* Tl3HCl4 in Pmn21: r2SCAN+rVV10 n(Tl 6s) per atom summed over filled states 1.9, centre of gravity of the occupied Tl 6s states with respect to the top of the valence band -3.37 eV, n(Tl 6p) per atom summed over filled states 0.8, n(H 1s) per atom summed over filled states 0.5, centre of gravity of the occupied H 1s states with respect to the top of the valence band -6.03 eV, n(Cl 3p) per atom summed over filled states 5.4
* Hf1 Nb1 Ti1 in #12: r2SCAN n(Hf 5d) per atom summed over filled states 3.0, DOS-weighted average of E − EF over occupied Hf 5d states -1.58 eV, n(Ti 3d) per atom summed over filled states 2.8, DOS-weighted average of E − EF over occupied Ti 3d states -1.22 eV, n(Nb 4d) per atom summed over filled states 4.5, DOS-weighted average of E − EF over occupied Nb 4d states -1.55 eV
* O7 Pb1 Zr3 in #11: r2SCAN n(Pb 6s) per atom summed over filled states 1.8, centre of gravity of the occupied Pb 6s states with respect to the top of the valence band -5.46 eV, n(Pb 6p) per atom summed over filled states 0.9, centre of gravity of the occupied Pb 6p states with respect to the top of the valence band -2.67 eV, n(Zr 4d) per atom summed over filled states 1.8, centre of gravity of the occupied Zr 4d states with respect to the top of the valence band -3.59 eV
* Mg4Sn in Imma: r2SCAN n(Sn 5s) per atom summed over filled states 1.8, DOS-weighted average of E − EF over occupied Sn 5s states -7.61 eV, n(Sn 5p) per atom summed over filled states 4.2, DOS-weighted average of E − EF over occupied Sn 5p states -2.98 eV